Calculated properties

Crystal & Space group & Method & Cutoff MFP giving half of the total lattice thermal conductivity at room temperature by the BTE with the HSE06 hybrid functional [nm] & Four-phonon scattering fraction for heat-carrying phonons at room temperature (BTE, HSE06) [%] \\
\hline
Y3InTe2 & Immm & HSE06 & 30.3 & 9.8 \\